Simulation summary

| Compound | Symmetry | System | Theory | Room-temperature linewidth of the acceptor emission band [eV] | Defect Huang-Rhys factor S |
|---|---|---|---|---|---|
| Zn3BeS4 | P-43m | P on S's site | the study of a defect (r2SCAN+rVV10, along one configuration coordinate) | 0.35 | 9.3 |